Simulation summary

According to HISS, the (11$\bar{2}$0) face of AsAuSr [P6$_{3}$/mmc] (4.5 Å thin film) has a surface ionization potential of 4.19 eV.
At the r²SCAN level, Sr5InAl5 [P-6m2] shows a V$_{zz}$ at the In nucleus of 4.29 ×10²¹ V/m², an EFG asymmetry parameter η at the In site of 0.00, a modulus of the indium nuclear quadrupole coupling e²Qq/h of 80.1 MHz and a highest-frequency In NQR line of 13.4 MHz.
At the LDA level, At$_{2}$Pb [P6$_{3}$mc] shows a cell volume per atom of 41.6 Å3/atom.
According to HSE06 + SOC, electrons in CsLuCdTe3 [Cmcm] has a 600 K Seebeck coefficient when doped to 1e+18 carriers per cubic centimeter of -556 μV/K, a 600 K Seebeck coefficient when doped to 1e+19 carriers per cubic centimeter of -359 μV/K, a 600 K Seebeck coefficient when doped to 1e+20 carriers per cubic centimeter of -172 μV/K and a 600 K Seebeck coefficient when doped to 1e+21 carriers per cubic centimeter of -50 μV/K.
According to r²SCAN + SOC, ordered Hg$_{0.25}$Zn$_{0.75}$O [Pmn2$_{1}$] (remark: The undoped crystal's own electrons and holes change the coefficient by 10 μV/K or more up to 10¹⁹ per cm³ at 300 K, up to 10²⁰ at 600 K and up to 10²⁰ at 900 K, and the second set's often at heavier doping and lower temperature too. Those values, of which some even have their sign reversed, hang on the gap, and on giving electrons and holes the same relaxation time. r2SCAN usually makes a gap too narrow. HSE06 gives these bands a gap of 1.22 eV) has an undoped c-axis Seebeck coefficient at 300 K of -158 μV/K, an undoped c-axis Seebeck coefficient at 600 K of -116 μV/K and an undoped c-axis Seebeck coefficient at 900 K of -102 μV/K.
According to r²SCAN, Au$_{4}$In$_{9}$Y$_{11}$ [Cmmm] has a formation energy from the elements of -0.76 eV/atom.
At the r²SCAN level, CaGe$_{2}$LaPd$_{4}$ [P$\bar{6}$m2] shows a free-carrier plasma energy without interband screening of 5.50 eV, a smallest eigenvalue of the unscreened plasma frequency tensor of 2.35 eV, a lowest plasmon energy of 11.99 eV, a plasmonic quality factor −ε$_{1}$/ε$_{2}$ at 633 nm of 0.39, an absorptance averaged over the solar spectrum in the opaque limit of 40 % and a T$_{vis}$ of a 10 nm film of 50 %.
At the r²SCAN level, GaSnZn$_{2}$ [I$\bar{4}$2d] shows a DOS at the Fermi level of 0.32 per eV per atom.